Computed values

We ran r2SCAN meta-GGA on MgNiSn [F-43m] and found that its unit cell volume (12 atoms) is 223.1 Å³.

We ran vdW-DF2 on ZnGeN2 [R3m] and found that its unit cell volume (hexagonal axes, 12 atoms) is 154.2 Å³.

When WTaMoRu5 [Cm] is calculated with r2SCAN meta-GGA, the unit cell volume (16 atoms) is 233.9 Å³ and the volume per atom is 14.62 Å³.

When Ir2Te5 [Pbcn] is calculated with r2SCAN+rVV10, the unit cell volume (28 atoms) is 673.7 Å³.

We ran r2SCAN+rVV10 on CsLiPaTe4 [P2_1/m] and found that its unit cell volume (Z = 2) is 474.6 Å³.

When chalcopyrite CuGaS2 [I-42d] is calculated with DFT (PBE), the unit cell volume (Z = 4) is 307.2 Å³.

When CdSnAsSb [Cm] is calculated with DFT (PBEsol), the unit cell volume (Z = 2) is 247.4 Å³.

When LiAg3HfS4 [P-43m] is calculated with r2SCAN meta-GGA, the unit cell volume is 216.8 Å³ and the number of formula units Z is 1.

We ran r2SCAN meta-GGA on MgHfB4 [P6/mmm] and found that its unit cell volume (Z = 1) is 58.92 Å³ and its volume per atom is 9.820 Å³.

We ran SevenNet-l3i5 (machine-learned potential) on GePb5C5Sn [Pmm2] and found that its unit cell volume (12 atoms) is 245.3 Å³.

When Ag9Zn [P4/m] is calculated with r2SCAN meta-GGA, the unit cell volume (10 atoms) is 170.0 Å³.

We ran HSE06 hybrid DFT on Pd6Cu [C2/m] and found that its unit cell volume (14 atoms) is 204.0 Å³ and its volume per atom is 14.57 Å³.

We ran r2SCAN+D3 on Fe2B2O5 [P-1] (remark: D3 may have made this false) and found that its unit cell volume (18 atoms) is 177.7 Å³.

We ran r2SCAN+rVV10 on Rb4H2ClF [P2/m] and found that its unit cell volume (Z = 1) is 219.9 Å³.

We ran DFT-LDA on Ta3CN2 [Amm2] and found that its unit cell volume is 135.0 Å³ and its number of atoms in the cell is 12.

When SrCaIn4O8 [F-43m] is calculated with DFT (PBEsol), the unit cell volume (56 atoms) is 820.8 Å³ and the volume per atom is 14.66 Å³.

We ran r2SCAN meta-GGA on NiCu3 [Pm-3m] and found that its unit cell volume is 44.67 Å³ and its number of formula units Z is 1.

When BaZn(CN2)2 [Pbca] is calculated with r2SCAN+rVV10, the unit cell volume (Z = 8) is 955.5 Å³.

We ran revPBE0 on LiVCoAl [F-43m] and found that its unit cell volume is 186.4 Å³, its number of formula units Z is 4 and its volume per atom is 11.65 Å³.

When SiGe5Sb8 [Pm] is calculated with DFT-LDA, the unit cell volume (14 atoms) is 410.6 Å³.

We ran BEEF-vdW on AgZnAlSe3 [P1] and found that its unit cell volume is 151.8 Å³, its number of atoms in the cell is 6 and its volume per atom is 25.30 Å³.

We ran PET-OMAD-S (machine-learned potential) on TiNb3Si2C6 [P3m1] and found that its unit cell volume is 151.5 Å³ and its number of formula units Z is 1.

When tetragonal SiS2 [I-42d] is calculated with PET-OMAD-S (machine-learned potential), the unit cell volume (Z = 4) is 261.2 Å³.

We ran MACE-MPA-0 (machine-learned potential) on Mn2PtPdNi4 [Pmmm] and found that its unit cell volume is 102.4 Å³ and its number of atoms in the cell is 8.